formula & symmetry & functional & result \\
\hline
Sb1 Ti1 & P6$_{3}$/mmc, #194 & r2SCAN & reflectance (450 nm) 48 %; reflectance (550 nm) 47 %; reflectance (633 nm) 45 %; reflectance (650 nm) 45 % \\
O8 Se2 Sr1 Zn1 & R$\bar{3}$, #148 & r2SCAN & electron effective mass 0.48 m_e \\